First-principles data

NiAl2Si2 [Immm]
functional: DFT-r2SCAN
magnitude of e²qQ/h at the Al site: 7.79 MHz
highest pure quadrupole resonance frequency of aluminum: 2.31 MHz
principal component of the electric field gradient at the silicon site: 3.03 ×10²¹ V/m²
electric field gradient asymmetry η at the silicon nucleus: 0.36

RaSrCu2O4 [P4/mmm]
functional: r²SCAN+U
magnitude of e²qQ/h at the O site: 8.34 MHz
highest pure quadrupole resonance frequency of oxygen: 2.39 MHz

BaIn2Ge2 [I4/mmm]
functional: DFT-r2SCAN
magnitude of e²qQ/h at the In site: 85.0 MHz
highest pure quadrupole resonance frequency of indium: 14.2 MHz
principal component of the electric field gradient at the germanium site: -9.59 ×10²¹ V/m²
electric field gradient asymmetry η at the germanium nucleus: 0.00
magnitude of e²qQ/h at the Ge site: 45.5 MHz
highest pure quadrupole resonance frequency of germanium: 7.58 MHz

Ti4TaC5 [I4/m]
functional: DFT-r2SCAN
magnitude of e²qQ/h at the Ta site: 95.1 MHz
highest pure quadrupole resonance frequency of tantalum: 20.4 MHz

La3ZnGa2 [P4/mmm]
functional: DFT-r2SCAN
magnitude of e²qQ/h at the Ga site: 12.6 MHz
highest pure quadrupole resonance frequency of gallium: 6.32 MHz

KLiY2Se4 [Cmcm]
functional: r²SCAN+rVV10
magnitude of e²qQ/h at the Li site: 0.062 MHz
highest pure quadrupole resonance frequency of lithium: 0.035 MHz
principal component of the electric field gradient at the yttrium site: -1.58 ×10²¹ V/m²
electric field gradient asymmetry η at the yttrium nucleus: 0.90

Hf3Ti3Sn [P6_3/m]
functional: DFT-r2SCAN
magnitude of e²qQ/h at the Ti site: 3.25 MHz
highest pure quadrupole resonance frequency of titanium: 0.627 MHz
principal component of the electric field gradient at the tin site: -1.27 ×10²¹ V/m²
electric field gradient asymmetry η at the tin nucleus: 0.03

Zr3PdPt2Zn2In [Amm2]
functional: DFT-r2SCAN
magnitude of e²qQ/h at the Zn site: 4.25 MHz
highest pure quadrupole resonance frequency of zinc: 1.15 MHz
principal component of the electric field gradient at the indium site: 6.10 ×10²¹ V/m²
electric field gradient asymmetry η at the indium nucleus: 0.82
magnitude of e²qQ/h at the In site: 114 MHz
highest pure quadrupole resonance frequency of indium: 17.9 MHz

Sr2ZnPoO6 [C2/m]
functional: DFT-r2SCAN
magnitude of e²qQ/h at the Zn site: 1.46 MHz
highest pure quadrupole resonance frequency of zinc: 0.437 MHz
principal component of the electric field gradient at the polonium site: -1.59 ×10²¹ V/m²
electric field gradient asymmetry η at the polonium nucleus: 0.70

Bi2CoPtO8 [Cmmm]
functional: r²SCAN+U
magnitude of e²qQ/h at the Co site: 105 MHz
highest pure quadrupole resonance frequency of cobalt: 22.0 MHz

C6H5Ag2BrO5S [P2_1/c]
functional: r²SCAN+rVV10
magnitude of e²qQ/h at the Br site: 522 MHz
highest pure quadrupole resonance frequency of bromine: 262 MHz

SrMgPdSn2 [P4/nmm]
functional: DFT-r2SCAN
magnitude of e²qQ/h at the Mg site: 2.11 MHz
highest pure quadrupole resonance frequency of magnesium: 0.633 MHz
principal component of the electric field gradient at the palladium site: -2.91 ×10²¹ V/m²
electric field gradient asymmetry η at the palladium nucleus: 0.00
magnitude of e²qQ/h at the Pd site: 46.4 MHz
highest pure quadrupole resonance frequency of palladium: 13.9 MHz